Q: What does r2SCAN+rVV10 give for TlNaHPO₃ (C2, no. 5)?
A: The enthalpy of formation is -1.73 eV per atom.

Q: What does r2SCAN+rVV10 give for InCs₂SbI₆ (Fm3̄m, no. 225)?
A: The enthalpy of formation is -0.99 eV per atom.

Task: estimate the r2SCAN result for GaPtRuSc₆ (Immm, no. 71).
Answer: D_calc 5.64 g cm⁻³, crystal binding energy relative to isolated atoms 4.98 eV per atom and electronic DOS g(EF) 1.01 per eV per atom

Q: What does PBE give for BaSO₄ (barium sulfate) (I4₁/amd, no. 141)?
A: The magnetic moment per atom is 0.00 μ_B/atom.